tetragonal PdCo2Zr2Hf5 [P4/mbm, no. 127] / r²SCAN / unit-cell volume: 384.8 Å³ / number of formula units Z: 2
tetragonal AuPd9Mn2 [P4/mmm, no. 123] / r²SCAN / unit-cell volume: 181.2 Å³ / number of atoms in the cell: 12
orthorhombic TaTi3 [Cmcm, no. 63] / r²SCAN / unit-cell volume: 279.7 Å³ / number of atoms in the cell: 16
HgMoO4 [P2/c] / GGA-PBEsol / unit-cell volume (Z = 2): 155.1 Å³
β-cristobalite silica [Fd-3m, no. 227] / CHGNet 0.3.0+D3(BJ) (machine-learned potential) / unit-cell volume: 412.2 Å³ / number of atoms in the cell: 24
rhombohedral GaAl2As3 [R3, no. 146] / PET-OMAD-S (machine-learned potential) / unit-cell volume (hexagonal axes, 36 atoms): 822.9 Å³
monoclinic FeAgNaBr4 [P2/m, no. 10] / GGA-PBEsol / unit-cell volume: 185.6 Å³ / number of formula units Z: 1
orthorhombic PdSc3 [Pnma, no. 62] / r²SCAN / unit-cell volume: 348.3 Å³ / number of formula units Z: 4 / volume per atom: 21.77 Å³